- mercuric telluride (space group P4_2/mnm): PBEsol+D3(BJ) volume of the unit cell (8 atoms) 290.1 Å³
- Ta5B6 (space group Cmmm): PET-MAD-S 1.6 (machine-learned potential) volume of the unit cell (Z = 2) 233.9 Å³
- RuCu2Ag (space group P3m1): MACE-MPA-0 (machine-learned potential) volume of the unit cell (Z = 1) 56.40 Å³
- Na4MoO5 (space group P-1): DFT-PBE unit-cell volume (Z = 2) 251.0 Å³